Calculated properties

[HSE06 with spin–orbit coupling] indium phosphide/In₀.₆₂₅Al₀.₃₁₂₅Ga₀.₀₆₂₅As₀.₈₇₅P₀.₁₂₅, pseudomorphic on InP(001): CBM of In₀.₆₂₅Al₀.₃₁₂₅Ga₀.₀₆₂₅As₀.₈₇₅P₀.₁₂₅ relative to InP = 0.019 eV, VBM of InP relative to In₀.₆₂₅Al₀.₃₁₂₅Ga₀.₀₆₂₅As₀.₈₇₅P₀.₁₂₅ = -0.241 eV, theoretical Eg(InP) = 1.384 eV, theoretical Eg(In₀.₆₂₅Al₀.₃₁₂₅Ga₀.₀₆₂₅As₀.₈₇₅P₀.₁₂₅) = 1.162 eV
[DFT-r2SCAN] monoclinic yttrium platinum sulfide (Y₆PtS₅) (C2/m): color coordinate L* = 77, CIELAB a* = -1, b* value = 28, chroma C* = 28